Li1 Na3 (Pm-3n, #223) by DFT-r2SCAN -> cell volume 269.2 Å³, number of atoms in the cell 8
K1 O2 Sc1 (R-3m, #166) by PET-MAD-S 1.6 (machine-learned potential) -> volume of the unit cell (hexagonal axes, 12 atoms) 164.2 Å³, volume per atom 13.68 Å³
tetraindium tritelluride (In4Te3) (Pnnm, #58) by revPBE+D3 -> unit cell volume 871.6 Å³, number of atoms in the cell 28
Sn3HfO8 (R-3) by DFT-PBE -> unit cell volume (hexagonal axes, Z = 3) 416.1 Å³, volume per atom 11.56 Å³